Simulation summary

MACE-MPA-0 (machine-learned potential) run on MgCdSc3Ag [I4/mmm] finished: cell volume V (24 atoms) = 522.4 Å³
rev-vdW-DF2 run on AgInP2S5Se [P1, No. 1] finished: cell volume V = 221.5 Å³, number of formula units Z = 1, volume per atom = 22.15 Å³
r2SCAN run on PdSe [P63/mmc] finished: cell volume V (4 atoms) = 73.56 Å³
r2SCAN+rVV10 run on Bi2Ni2Pr [P4/nmm, No. 129] finished: cell volume V = 214.2 Å³, number of atoms in the cell = 10, volume per atom = 21.42 Å³
PBEsol run on BTi [I41/amd, No. 141] finished: cell volume V = 165.8 Å³, number of formula units Z = 8
SevenNet-0 (machine-learned potential) run on Hf2O6Zr [Immm, No. 71] finished: cell volume V (18 atoms) = 198.9 Å³
PBEsol run on O3Sc2 [C2/m, No. 12] finished: cell volume V = 238.5 Å³, number of atoms in the cell = 20
r2SCAN+U run on monoclinic CrF3K finished: cell volume V = 291.2 Å³, number of atoms in the cell = 20
EAM (force field) run on Fe2Co2PdNi [Cm] finished: cell volume V (12 atoms) = 144.1 Å³
r2SCAN+D4 run on As4S4·2H2O [P1] finished: cell volume V (14 atoms) = 261.5 Å³
r2SCAN run on chalcopyrite MgN2Si [I-42d, No. 122] finished: cell volume V (16 atoms) = 169.0 Å³
r2SCAN run on Al6Cu2Pt3Rh [I4mm, No. 107] finished: cell volume V (Z = 2) = 330.3 Å³
LDA run on wurtzite BN finished: cell volume V = 23.17 Å³, number of atoms in the cell = 4
PBEsol run on CaGa4V2 [I4/mmm, No. 139] finished: cell volume V = 222.6 Å³, number of formula units Z = 2, volume per atom = 15.90 Å³
HSE06 run on Rb2NaP [P63/mmc] finished: cell volume V = 273.6 Å³, number of atoms in the cell = 8, volume per atom = 34.19 Å³
PET-OMat-S (machine-learned potential) run on FeNb4Ta [C2/m, No. 12] finished: cell volume V = 205.1 Å³, number of formula units Z = 2
PET-OMAD-S (machine-learned potential) run on ZrMoN2 [P-3m1] finished: cell volume V (4 atoms) = 43.34 Å³, volume per atom = 10.83 Å³
r2SCAN+rVV10 run on C9H13EuN4O9 [P-1, No. 2] finished: cell volume V = 634.3 Å³, number of formula units Z = 2
r2SCAN run on AlGa2N2P [Imm2] finished: cell volume V = 164.6 Å³, number of atoms in the cell = 12
HSE06 run on La2OTe2 [Ibam, No. 72] finished: cell volume V (20 atoms) = 563.3 Å³
MACE-MPA-0 (machine-learned potential) run on Ge3TiO8 [P-43m] finished: cell volume V (Z = 1) = 111.9 Å³
PBEsol run on WZr3 [Pm-3n, No. 223] finished: cell volume V (8 atoms) = 159.1 Å³
PBEsol run on Al4NiRh2 [R-3m, No. 166] finished: cell volume V (hexagonal axes, Z = 3) = 295.8 Å³
r2SCAN run on In5N2Sb3 [Imm2] finished: cell volume V (20 atoms) = 472.0 Å³